First-principles data

According to GFN1-xTB (tight binding), alpha-Si3N4 in P31c has a unit-cell volume (Z = 4) of 320.0 Å³.
At the r2SCAN+U level, HgMnTeO6 in P312 shows a unit-cell volume of 111.0 Å³ and a number of formula units Z of 1.
At the r2SCAN meta-GGA level, pyrite-type MgSe2 in Pa-3 shows a unit-cell volume (Z = 4) of 271.2 Å³.
At the HSE06 hybrid DFT level, YbAlV2O8 in C2/m shows a unit-cell volume (24 atoms) of 300.5 Å³.
According to r2SCAN+D3(BJ), BiSb3P4O4 in #1 has a unit-cell volume (Z = 1) of 246.1 Å³.
According to r2SCAN meta-GGA, Ba2In3Ga5 in P-4m2 has a unit-cell volume (10 atoms) of 254.1 Å³.
At the r2SCAN meta-GGA level, CaBiMgO6As in #62 shows a unit-cell volume (Z = 4) of 566.8 Å³ and a volume per atom of 14.17 Å³.
At the vdW-DF-C09 level, SnZrBa2O6 in #123 shows a unit-cell volume (10 atoms) of 145.7 Å³.
At the optB88-vdW level, Ge2BiSbTe5 in #160 shows a unit-cell volume (hexagonal axes, Z = 3) of 904.3 Å³.
At the DFT (PBE) level, TaNbTi2Si4 in #47 shows a unit-cell volume (8 atoms) of 122.7 Å³.
At the r2SCAN+rVV10 level, GaHf in #123 shows a unit-cell volume (2 atoms) of 35.70 Å³.
According to r2SCAN meta-GGA, Ni2Ti2Zr3Hf in #107 has a unit-cell volume of 287.7 Å³ and a number of atoms in the cell of 16.
According to DFT (PBEsol), In2Co2Pd3 in #12 has a unit-cell volume (Z = 2) of 208.3 Å³ and a volume per atom of 14.88 Å³.
According to r2SCAN meta-GGA, NiMnAs in #189 has a unit-cell volume of 123.1 Å³ and a number of atoms in the cell of 9.
At the r2SCAN meta-GGA level, KI2 in R-3m shows a unit-cell volume (hexagonal axes, Z = 6) of 1019 Å³.
According to DFT (PBEsol), BiSrBO4 in #12 has a unit-cell volume (Z = 4) of 388.9 Å³.